{"compound": "Al4 Cu2 Ni1", "space_group": "I4/mmm", "method": "LDA", "volume [Å³ per atom]": 13.4}
{"compound": "Lu1 Zr3", "space_group": "Pmm2", "method": "GGA-PBEsol", "volume [Å³ per atom]": 23.4}